{"formula": "SnCs", "sg": "P-43n", "xc": "r²SCAN", "mean Bader basin volume (Cs) [Å³]": 45.9, "mean Bader basin volume (Sn) [Å³]": 52.0}
{"formula": "Rb3Ca2PaSe6", "sg": "C2/m", "xc": "r2SCAN+rVV10", "mean Bader basin volume (Rb) [Å³]": 28.5, "mean Bader basin volume (Ca) [Å³]": 14.2, "mean Bader basin volume (Pa) [Å³]": 20.1, "mean Bader basin volume (Se) [Å³]": 39.5}